First-principles data

r2SCAN+rVV10 shifted to the HSE06 gap gives C2H8Br3CuNO (P-1) a calculated offset of the absorption onset above the band gap of 0.01 eV, a direct absorption onset at α = 10 μm⁻¹ of 2.35 eV, an α$_{dir}$(589 nm) of 0.00 per μm and a η$_{max}$ of an ideal 0.5 μm thick solar cell (direct transitions only) of 14.6 %.

r2SCAN shifted to the HSE06 gap predicts that Eu$_{3}$(BO$_{3}$)$_{2}$ (C2/c) has a calculated offset of the absorption onset above the band gap of 0.35 eV, a direct absorption onset at α = 10 μm⁻¹ of 2.95 eV, an α$_{dir}$(589 nm) of 0.00 per μm and a η$_{max}$ of an ideal 0.5 μm thick solar cell (direct transitions only) of 9.1 %.